Calculated properties

Calculations on TiTaC2 [#123] with PET-OMat-S (machine-learned potential) yield a cell volume (Z = 1) of 42.99 Å³.